| Formula | Functional | Remark | Vibrational entropy at 300 K [k_B per atom] | Zero-point energy [meV/atom] |
|---|---|---|---|---|
| amorphous Ge10Se57S33 | r²SCAN+rVV10 | a learned potential made the glass | 4.73 | 31.9 |
| amorphous Si21Sb13Te66 | r²SCAN+rVV10 | a learned potential made the glass | 5.38 | 25.7 |
| a-Fe-Ni-B (39 at.% Ni and 15 at.% B, balance Fe) | r²SCAN | a learned potential made the glass; some cells are partly ordered | 3.25 | 44.4 |
| amorphous Hf79Al21 oxynitride with 7% N | r²SCAN+rVV10 | a learned potential made the glass | 2.31 | 71.7 |
| melt-quenched amorphous boron lanthanum silicon oxide (La/(B+La+Si) = 0.37, Si/(B+La+Si) = 0.07) | r²SCAN+rVV10 | a learned potential made the glass | 2.13 | 98.5 |
| melt-quenched amorphous zinc gallium silicon oxide (Ga/(Zn+Ga+Si) = 0.24, Si/(Zn+Ga+Si) = 0.18) | r²SCAN+rVV10 | a learned potential made the glass | 2.49 | 71.7 |
| amorphous Si67La28Al5 oxynitride with 19% N | r²SCAN+rVV10 | a learned potential made the glass | 1.98 | 91.3 |
| melt-quenched amorphous As-Se-Ge (34 at.% Se and 20 at.% Ge, balance As) | r²SCAN+rVV10 | a learned potential made the glass | 4.64 | 28.5 |
| melt-quenched amorphous Te-Ge-Sb (11 at.% Ge and 10 at.% Sb, balance Te) | r²SCAN+rVV10 | a learned potential made the glass | 6.07 | 17.6 |
| melt-quenched amorphous silicon phosphorus aluminum oxide (P/(Si+P+Al) = 0.23, Al/(Si+P+Al) = 0.22) | r²SCAN+rVV10 | a learned potential made the glass | 1.73 | 103 |
| amorphous Cu74Ti26 | r²SCAN | a learned potential made the glass; some cells are partly ordered | 3.97 | 32.1 |
| amorphous Hf66Ta17Zr17 oxide | r²SCAN+rVV10 | a learned potential made the glass | 2.42 | 68.5 |
| melt-quenched amorphous SiSrON (34.4 at.% Si, 6.1 at.% Sr, 28.6 at.% O and 30.9 at.% N) | r²SCAN+rVV10 | a learned potential made the glass | 1.62 | 102 |
| amorphous In41Sn40Ga19 oxide | r²SCAN+rVV10 | a learned potential made the glass | 2.49 | 65.9 |
| amorphous Si23As17Te60 | r²SCAN+rVV10 | a learned potential made the glass | 5.06 | 28.5 |
| amorphous As23Ge5Se72 | r²SCAN+rVV10 | a learned potential made the glass | 5.10 | 26.1 |